## AsCuHf2 (P21/m)
r2SCAN results
states at the Fermi level: 0.52 per eV per atom

## Sc3Mg2Zr (P4/mmm)
r2SCAN results
states at the Fermi level: 0.82 per eV per atom

## Zr4Ni3Cu (Pmm2)
r2SCAN results
states at the Fermi level: 0.62 per eV per atom

## Dy3Ga2Mn3Si (P-62m)
r2SCAN results
states at the Fermi level: 0.47 per eV per atom

## AgAuZn3 (Pnma)
r2SCAN results
states at the Fermi level: 0.24 per eV per atom

## NVY2Zn (P4/mmm)
r2SCAN results
states at the Fermi level: 0.29 per eV per atom

## LaYAu2Si2 (P-3m1)
r2SCAN results
states at the Fermi level: 0.36 per eV per atom

## Al3Au2Y (C2/m)
r2SCAN results
states at the Fermi level: 0.30 per eV per atom

## CuLi4Pu3S8 (R-3m)
r2SCAN results
states at the Fermi level: 0.60 per eV per atom

## InMg2Pt2 (Immm)
r2SCAN results
states at the Fermi level: 0.28 per eV per atom

## HfScZn2 (P4/mmm)
r2SCAN results
states at the Fermi level: 0.69 per eV per atom

## V5W3 (Cmmm)
r2SCAN results
states at the Fermi level: 1.08 per eV per atom

## Hf2Ni (I4/mcm)
r2SCAN results
states at the Fermi level: 0.65 per eV per atom

## Fe7P4 (P-6m2)
r2SCAN results
states at the Fermi level: 0.38 per eV per atom

## BiIn3Pd12 (P4/mmm)
r2SCAN results
states at the Fermi level: 0.62 per eV per atom

## PdZn4 (Cmmm)
r2SCAN results
states at the Fermi level: 0.24 per eV per atom

## Nb2Zn (P42/mnm)
r2SCAN results
states at the Fermi level: 0.81 per eV per atom

## CuLa2RhZn4 (Amm2)
r2SCAN results
states at the Fermi level: 0.44 per eV per atom

## C4Hf3Nb (R-3m)
r2SCAN results
states at the Fermi level: 0.23 per eV per atom

## AuLi2 (Pnma)
r2SCAN results
states at the Fermi level: 0.29 per eV per atom

## ScMg3In (R3m)
r2SCAN results
states at the Fermi level: 0.67 per eV per atom

## Ca3Cu11 (Immm)
r2SCAN results
states at the Fermi level: 0.36 per eV per atom

## Al2FeNi5 (Pbam)
r2SCAN results
states at the Fermi level: 0.45 per eV per atom

## GaLa3Rh3 (Cmcm)
r2SCAN results
states at the Fermi level: 0.47 per eV per atom

## BaIr3Ga2 (P6/mmm)
r2SCAN results
states at the Fermi level: 0.50 per eV per atom

## InOSc3 (Cmcm)
r2SCAN results
states at the Fermi level: 0.61 per eV per atom

## GaRu4Zr5 (P4/mmm)
r2SCAN results
states at the Fermi level: 0.47 per eV per atom

## InPt4Ti3 (Pmma)
r2SCAN results
states at the Fermi level: 0.63 per eV per atom

## MgRhRuSn (F-43m)
r2SCAN results
states at the Fermi level: 0.30 per eV per atom

## CrPd2Te6 (C2/m)
r2SCAN+rVV10 results
states at the Fermi level: 0.32 per eV per atom

## Au4Ga3 (I4/mmm)
r2SCAN results
states at the Fermi level: 0.21 per eV per atom

## AgGa2LaRh (P4/nmm)
r2SCAN results
states at the Fermi level: 0.51 per eV per atom